First-principles data

[r2SCAN+rVV10] K3CuS2 (R-3c): K phonon band center = 113 cm-1, Cu phonon band center = 145 cm-1, S phonon band center = 198 cm-1
[r²SCAN] BaIn2O4 (Pnma): Ba phonon band center = 122 cm-1, In phonon band center = 167 cm-1, O phonon band center = 379 cm-1